Calculated properties

BaSr5Ga4 [C2/m] / r2SCAN / elastic modulus c46 -2.5 GPa
molybdenum disilicide (MoSi2) [Pnma] / r2SCAN / elastic modulus c11 370 GPa / elastic modulus c12 109 GPa / elastic modulus c13 95.4 GPa / elastic modulus c22 373 GPa / elastic modulus c23 107 GPa / elastic modulus c33 484 GPa
TaPd2Au2 [C2/m] / r2SCAN / elastic modulus c46 -2.3 GPa
PtSi3As2 [P1] / r2SCAN / elastic modulus c11 178 GPa / elastic modulus c12 70.8 GPa / elastic modulus c13 89.9 GPa / elastic modulus c22 243 GPa / elastic modulus c23 55.8 GPa / elastic modulus c33 202 GPa
Nb6MoIr [Amm2] / r2SCAN / elastic modulus c44 56.0 GPa / elastic modulus c55 113 GPa / elastic modulus c66 64.4 GPa
Mg2BiS [R-3m] / r2SCAN / elastic modulus c11 79.6 GPa / elastic modulus c12 66.1 GPa / elastic modulus c13 27.5 GPa / elastic modulus c33 124 GPa / elastic modulus c44 36.3 GPa / elastic modulus c14 7.1 GPa
Ti2CoNiIr2Al2 [P-4m2] / r2SCAN / elastic modulus c11 353 GPa / elastic modulus c12 97.1 GPa / elastic modulus c13 178 GPa / elastic modulus c33 272 GPa / elastic modulus c44 128 GPa / elastic modulus c66 47.3 GPa
ZrNi9Sb2 [P4/mmm] / r2SCAN / elastic modulus c11 282 GPa / elastic modulus c12 130 GPa / elastic modulus c13 149 GPa / elastic modulus c33 260 GPa / elastic modulus c44 94.1 GPa / elastic modulus c66 83.7 GPa
Ca2RhPd3Ge4 [P-4m2] / r2SCAN / elastic modulus c11 142 GPa / elastic modulus c12 75.0 GPa / elastic modulus c13 94.7 GPa / elastic modulus c33 165 GPa / elastic modulus c44 42.8 GPa / elastic modulus c66 40.8 GPa
BaAg2ZnF8 [P-1] / r2SCAN / elastic modulus c24 -8.9 GPa / elastic modulus c25 -0.8 GPa / elastic modulus c26 -20.5 GPa / elastic modulus c34 -4.1 GPa / elastic modulus c35 -0.5 GPa / elastic modulus c36 -8.0 GPa
Mg3(PO4)2·8H2O [C2/c] / r²SCAN+rVV10 / elastic modulus c46 -1.4 GPa
Cu6MnTaSe8 [F-43m] / r2SCAN / elastic modulus c11 71.5 GPa / elastic modulus c12 19.0 GPa / elastic modulus c44 19.3 GPa
BiRuF6 [R-3] / r2SCAN / elastic modulus c15 -6.2 GPa
Ca3Ag4Ga4 [Immm] / r2SCAN / elastic modulus c11 51.0 GPa / elastic modulus c12 37.2 GPa / elastic modulus c13 52.5 GPa / elastic modulus c22 118 GPa / elastic modulus c23 48.9 GPa / elastic modulus c33 114 GPa
MnFeIr6 [P4/mmm] / r2SCAN / elastic modulus c11 438 GPa / elastic modulus c12 224 GPa / elastic modulus c13 221 GPa / elastic modulus c33 445 GPa / elastic modulus c44 211 GPa / elastic modulus c66 219 GPa
Nb5Rh6Ga [Immm] / r2SCAN / elastic modulus c11 291 GPa / elastic modulus c12 202 GPa / elastic modulus c13 188 GPa / elastic modulus c22 346 GPa / elastic modulus c23 179 GPa / elastic modulus c33 324 GPa